Simulation summary

ZrTi2S (Cmcm, No. 63), (130) face; the study of adsorption in HSE06 (starting from r2SCAN's structures); energy of adsorption of OH from the Heyd–Scuseria–Ernzerhof (HSE06) functional: -2.43 eV; Cl adsorption energy (HSE06): -2.83 eV; ΔE_ads(Cl) − ΔE_ads(OH) (HSE06): -0.402 eV